Calculated properties

Within optB88-vdW, Cd3Pt4Ag (space group I4/mmm, #139) is found to have a density of states within about 0.2 eV of the Fermi level of 0.303 states/eV per atom. VS2 (space group R3m) (-3.6% uniaxial strain along [1-100], other dimensions held) was studied in r2SCAN+D3(BJ), where its density of states within about 0.2 eV of the Fermi level equals 0.204 states/eV per atom, its mean Fermi velocity equals 1.767 10⁵ m/s, its spin polarisation near the Fermi level equals -61.68 %, its largest spin moment on one atom equals 0.909 μB, its energy relative to the unstrained cell equals 13.78 meV/atom and its uniaxial stress, positive in tension equals -7.281 GPa. Within GGA-PBEsol, a (0001) slab of Co3Ga4 (space group R-3m, #166) (19.2 Å slab) is found to have a density of states within about 0.2 eV of the Fermi level of 0.691 states/eV per atom. ordered Ba0.5Ca0.5IrGe3 (space group Amm2, #38) (at a pressure of 6 GPa) was studied in r2SCAN+SOC, where its density of states within about 0.2 eV of the Fermi level equals 0.349 states/eV per atom.